Simulation summary

| crystal | symmetry | system | theory | remark | result |
|---|---|---|---|---|---|
| triclinic C28H24N2S2 | P-1, No. 2 | - | r²SCAN+rVV10 | - | gap slope with pressure -149 meV/GPa; theoretical gap slope with log volume 1.72 eV; theoretical least direct gap slope with log volume 2.17 eV; hydrostatic bulk modulus 11.6 GPa |
| Ni3Pt2 | I4/mmm | - | r²SCAN | - | volume 12.6 Å³ per atom |
| monoclinic Ga1 Li1 P2 Sr1 | C2/m, No. 12 | - | r²SCAN shifted to the HSE06 gap | - | theoretical onset above band gap 0.17 eV; onset of direct absorption at 10 per μm 2.89 eV; direct absorption at 589 nm 3.7 per μm; efficiency of an ideal solar cell 0.5 μm thick by direct absorption 25.8 % |
| CsCl-type ScAg(110) surface | - | ScAg-terminated, with ScAg beneath | r²SCAN | - | work function 3.66 eV |
| SrAu3 | R-3m | (11-20) surface, 9.3 Å film | r²SCAN+SOC | doubtful: it includes the strain energy of another functional's geometry | surface energy 0.82 J/m² |
| Pmmn Cu3Al(001) on P63/mmc MoSe2(0001) | - | - | r²SCAN+rVV10 | - | shortest distance across 2.43 Å; interface dipole 0.25 eV |
| monoclinic O4 P1 Sn1 | C2/m, No. 12 | - | r²SCAN shifted to the HSE06 gap | - | onset of direct absorption at 1 per μm 4.85 eV; theoretical onset above band gap 0.29 eV; onset of direct absorption at 10 per μm 5.26 eV; direct absorption at 589 nm 0.00 per μm; efficiency of an ideal solar cell 0.5 μm thick by direct absorption 0.0 % |
| HfV6Rh | P4/nmm | - | r²SCAN | - | volume 14.5 Å³ per atom |